Q: What does r2SCAN give for BiOsO4 (C2/c)?
A: The B0 is 103 GPa.

Q: What does r2SCAN give for TaW4Si10 (I4/mmm)?
A: The B0 is 226 GPa.

Task: estimate the r2SCAN result for LiTlNd2Mo4O16 (C2/c).
Answer: B0 50 GPa

Q: What does r2SCAN give for ZrTi2NiPd3As4 (Pm)?
A: The B0 is 139 GPa.

Task: estimate the r²SCAN+U+rVV10 result for FeSeBr7 (Pc).
Answer: B0 11 GPa

Q: What does r2SCAN give for RbDyP2O7 (P2_1/c)?
A: The B0 is 35 GPa.

Task: estimate the r2SCAN result for V4Mo2Al3 (C2/m).
Answer: B0 146 GPa

Q: What does r2SCAN give for La2RhGa3 (Cm)?
A: The B0 is 72 GPa.

Task: estimate the r2SCAN result for Na3LiZn2Ge2Se8 (P1).
Answer: B0 32 GPa

Task: estimate the PET-MAD-S 1.6 (machine-learned potential) result for RbNaPo (P4/nmm).
Answer: B0 15 GPa

Task: estimate the r²SCAN+rVV10 result for Ca5Ge2Te2 (Cmce).
Answer: B0 46 GPa

Q: What does r2SCAN give for ZrTi2InC (P4/mmm)?
A: The B0 is 146 GPa.

Task: estimate the r²SCAN+U result for VP2O7 (Fdd2).
Answer: B0 50 GPa

Task: estimate the SevenNet-l3i5 (machine-learned potential) result for PdC2 (Pa-3).
Answer: B0 177 GPa

Task: estimate the r2SCAN result for Y6NS5 (C2/m).
Answer: B0 101 GPa

Q: What does r2SCAN give for ScRu2P2 (I4/mmm)?
A: The B0 is 199 GPa.